Computed values

Q: What does r2SCAN+rVV10 give for Sr2PuBr6 in C2/m?
A: The layer ionisation energy is 3.19 eV, the layer electron affinity is 2.76 eV, the layer net moment is 6 μB per formula unit, the layer thickness between outermost nuclei is 3.19 Å, the layer spacing in the crystal is 6.16 Å and the shortest contact between layers is 3.95 Å.